Crystal & Symmetry & Theory & Theoretical density [g/cm^3] & E$_{compound}$ − E$_{competing}$ phases [meV per atom] & Cohesive energy per atom [eV/atom] \\
\hline
Tl$_2$TeCl$_6$ & Fm-3m & r2SCAN & 4.76 & -42 & 2.55 \\